Calculated properties

## La2CoZnN (P4/mmm)
DFT (r2SCAN) results
La 5d PDOS per atom integrated over occupied states: 2.3
mean energy of the filled lanthanum 5d states measured from the Fermi level: -1.98 eV
La 4f PDOS per atom integrated over occupied states: 0.2
mean energy of the filled lanthanum 4f states measured from the Fermi level: -1.59 eV
Co 3d PDOS per atom integrated over occupied states: 7.5
mean energy of the filled cobalt 3d states measured from the Fermi level: -2.35 eV